When amorphous Si–Zr–O–N (29.7 at.% Si, 9.9 at.% Zr, 23 at.% O and 37.5 at.% N) is calculated with r2SCAN with HSE06's shift (remark: a learned potential made the glass), the calculated Tauc gap is 3.64 eV and the refractive index at 633 nm is 2.069.

In the lab, U2N3 (Ia-3) shows a formation enthalpy of -1.469 eV/atom (298 K, dissociation pressure). When U2N3 in P-3m1 is calculated with r2SCAN, the energy of formation is -1.6 eV per atom.

When the (114) surface of TiCo2B4 in Immm (no spin) is calculated with r2SCAN, the surface energy is 3.0 J/m².

We ran r2SCAN+rVV10 on a Pa$\bar{3}$ zinc diselenide (100)/P6$_{3}$/mmc boron nitride (0001) stack and found that its work of separation is 0.263 J/m², its shortest distance across is 3.36 Å and its interface dipole is 0.225 eV.